DFT results

AgRh4Y (space group F-43m, no. 216) by DFT-r2SCAN -> L* 83, a* -1, b* coordinate in CIELAB colour space 5, chroma in the CIE L*a*b* colour space 5
V2KRbCl8 (space group R-3, no. 148) by DFT-HSE06 -> calculated direct band gap 3.58 eV